SnSSe (space group C2/c), 2D form, 2 layers thick by rVV10 -> cleavage energy Ecl 0.39 J/m^2